Computed values

SOGGA predicts that Zr4Ag4Si3Ge5 (No. 107) (remark: doubtful: it includes the strain energy of another functional's geometry) has an enthalpy of mixing ΔH_mix from the P4/nmm end members ZrAgGe2 and ZrAgSi2 of 8.237 meV atom⁻¹.